Ag2SnGeSi2P6 in P1, P1 order with 43% unlike pairs by PET-MAD-S 1.6 (machine-learned potential) → relative energy taking the P1 atomic ordering with 71% unlike-species pairs as zero -2.436 meV/atom